Calculated properties

| Compound | Symmetry | System | expt. | Method | Total magnetic moment per atom [μB/atom] |
|---|---|---|---|---|---|
| cubic Ga₅ZnO₈ | F-43m | - | - | r2SCAN | 0.0 |
| Zr6PtBi2 | P-62m | - | - | r2SCAN | 0.0 |
| Mg3CoPd12 | P4/mmm | - | - | r2SCAN | 0.0 |
| shandite Sn₂Co₃S₂ | - | - | saturation moment per atom 0.124 μB (shandite, single crystal) | r2SCAN | 0.1 |
| orthorhombic MnCu₂SbS₄ | Fmm2 | spins up-up-down | - | HSE06 | 0.1 |
| tetragonal In₄CoSc₅ | P4/mmm | - | - | r2SCAN | 0.0 |
| Ti2IrZn | Cmcm | - | - | r2SCAN | 0.0 |
| tetragonal ZrBaN₂ | P4/nmm | - | - | r2SCAN | 0.0 |
| tetragonal Fe₂CsAs₂ | I4/mmm | - | - | r2SCAN | 0.0 |
| triclinic Cu₂AgCl₆ | P-1 | - | - | r²SCAN+rVV10 | 0.3 |
| trigonal Co₂CaO₆ | P-31m | on the lattice of CaIr2O6 | - | r2SCAN | 0.4 |
| monoclinic Au₂Zn₂O₃ | P2/c | - | - | r2SCAN | 0.0 |